DFT results

According to PBEsol, Zr6Pd7Al16 [No. 225] has a volume of the unit cell (Z = 4) of 1870 Å³.

At the mBEEF level, Pb3S2BrCl [No. 8] shows a cell volume V (Z = 2) of 461.6 Å³.